First-principles data

Na$_{4}$CaH$_{6}$ [No. 63] / r2SCAN+SOC / r2SCAN band gap with spin-orbit coupling 3.54 eV